| Compound | Space group | System | Functional | Remark | Result |
|---|---|---|---|---|---|
| InNiBi(110) surface | F4̄3m | 4.5 Å film | PBEsol+DMFT | - | largest lasting moment of a d shell in the paramagnet 0.050 μB; largest instantaneous moment of a d shell 0.948 μB; mass enhancement of the quasiparticles 1.199 |
| MnP-type palladium monosilicide | Pnma | -1.2% uniaxial strain along [001] | PBEsol+DMFT | - | largest lasting moment of a d shell in the paramagnet 0.014 μB; largest instantaneous moment of a d shell 0.780 μB; mass enhancement of the quasiparticles 1.014 |
| TiPtSSe₃ | Pm | +0.75% biaxial strain in the (100) plane | PBEsol+DMFT | - | largest lasting moment of a d shell in the paramagnet 0.033 μB; largest instantaneous moment of a d shell 1.477 μB |
| IrCo₅Ag₂ | Amm2 | -1% uniaxial strain along [001] | PBEsol+DMFT | - | largest lasting moment of a d shell in the paramagnet 1.579 μB; largest instantaneous moment of a d shell 1.851 μB |
| Co8Ag | I4/mmm | on the lattice of Ir8Ag | PBEsol+DMFT | - | largest lasting moment of a d shell in the paramagnet 1.741 μB; largest instantaneous moment of a d shell 1.929 μB |
| paramontroseite vanadium dioxide | - | +2% uniaxial strain along [001] | PBEsol+DMFT | - | largest lasting moment of a d shell in the paramagnet 0.710 μB; largest instantaneous moment of a d shell 1.585 μB; mass enhancement of the quasiparticles 2.150 |
| Mn₅ZnGa₄ | P4/mmm | +1.6% biaxial strain in the (001) plane | PBEsol+DMFT | - | largest lasting moment of a d shell in the paramagnet 2.711 μB; largest instantaneous moment of a d shell 3.060 μB |
| Ba₂LaFe₃O₉ | P3̄m1 | neutral barium monovacancy (VBa), 45-atom cell | PBEsol+DMFT | - | largest lasting moment of a d shell in the paramagnet 4.021 μB; largest instantaneous moment of a d shell 4.146 μB |
| Sr2CrO3H | Immm | - | PBEsol+DMFT | not the ground state | largest lasting moment of a d shell in the paramagnet 2.991 μB; largest instantaneous moment of a d shell 3.160 μB |
| Y3CoAl3Si2 | P-62m | - | PBEsol+DMFT | - | largest lasting moment of a d shell in the paramagnet 0.095 μB; largest instantaneous moment of a d shell 1.410 μB; mass enhancement of the quasiparticles 1.097 |
| CoAgCu₃ | R3m | - | PBEsol+DMFT | - | largest lasting moment of a d shell in the paramagnet 1.209 μB; largest instantaneous moment of a d shell 1.737 μB; mass enhancement of the quasiparticles 3.211 |
| NbCo4Ge5 | P4/mmm | - | PBEsol+DMFT | - | largest lasting moment of a d shell in the paramagnet 0.348 μB; largest instantaneous moment of a d shell 1.686 μB; mass enhancement of the quasiparticles 1.456 |
| V₃Te₄ | C2/m | - | PBEsol+DMFT | - | largest lasting moment of a d shell in the paramagnet 2.346 μB; largest instantaneous moment of a d shell 2.768 μB |
| NiAuAgIn₂ | P3m1 | -1% uniaxial strain along [11-20] | PBEsol+DMFT | - | largest lasting moment of a d shell in the paramagnet 0.111 μB; largest instantaneous moment of a d shell 0.976 μB; mass enhancement of the quasiparticles 1.275 |
| Sr3RuO6 | C2/m | -1% uniaxial strain along [100] | PBEsol+DMFT | - | largest lasting moment of a d shell in the paramagnet 1.417 μB; largest instantaneous moment of a d shell 2.092 μB; mass enhancement of the quasiparticles 2.286 |